DFT results

Crystal	Symmetry	Case	Method	Remark	Result
MoSi2 on GaAs(001)	-	-	r2SCAN with HSE06 band edges	this method failed a lab check: a barrier's change between two contacts on one III–V crystal; this method failed a lab check: a barrier's change between two nitrides or other such compounds on Si or Ge	n-type SBH 0.719 eV; p-type SBH 0.506 eV
PbSbO2I	-	(110) film, thickness: approx. 11 Å, indexing: ordered cell	DFT-PBEsol	-	cell length a 7.833 angstrom; b-axis length 8.520 angstrom; avg. NN distance rNN 2.288 angstrom; distance between the outermost atomic planes 10.86 angstrom
AgNa3O2	Ibam	-	DFT-r2SCAN	-	phonon cut-off frequency ν_max 548 cm⁻¹; highest LO phonon frequency at Γ 548 cm⁻¹; average phonon frequency 235 cm⁻¹; θD (from mean phonon frequency) 452 K; widest phononic band gap 30 cm⁻¹; ZPE 43.8 meV/atom
ErTl2Br5	C2/c	-	r2SCAN+rVV10	-	average electron effective mass 0.80 m_e
YGdO2Se	P3m1	-	DFT-r2SCAN	-	E_above_hull 2 meV/atom; cohesion energy 6.65 eV/atom; crystallographic density Dx 6.71 g/cm³
In4AuSc5	P4/mmm	-	DFT-r2SCAN	-	net magnetic moment μ 0.00 μB/atom
LaTi2BiO6	I4mm	-	DFT-PBEsol	-	average volume per atom 15.4 Å3/atom
Dy5Ni2Sb	I4/mcm	-	DFT-r2SCAN	metallic, and in good metals electrons carry most of the heat	κe (Wiedemann–Franz, 300 K) 3.8 W m⁻¹ K⁻¹; B/G 2.78; longitudinal wave speed cL 3.34 km s⁻¹; shear wave velocity 1.65 km s⁻¹; average sound velocity 1.85 km s⁻¹; Debye temperature (ΘD) 191 K; κph,min 0.44 W m⁻¹ K⁻¹
Ti3HfSiC2	Cmcm	-	r2SCAN+SOC	-	average volume per atom 13.4 Å3/atom
Sm2Sn2O7	Fd-3m	at 600 K	DFT-r2SCAN	-	frequency at which the normalised accumulated lattice thermal conductivity reaches 50% 51 cm⁻¹; frequency at which the normalised accumulated lattice thermal conductivity reaches 90% 208 cm⁻¹
Pt3LaGe	P4mm	-	DFT-r2SCAN	-	near-Fermi-level density of states (DOS, window half-width ≈ 0.2 eV) 0.551 states/eV per atom; Hill-averaged shear modulus GH 55.17 GPa; Hill-averaged Young's modulus 146.2 GPa; C11 206.1 GPa; C12 93.11 GPa; C13 109.8 GPa
Ti2CaSrN4	P4mm	-	DFT-PBEsol	-	lowest q = 0 optical phonon frequency ν_opt (minus sign if imaginary) 110.6 cm⁻¹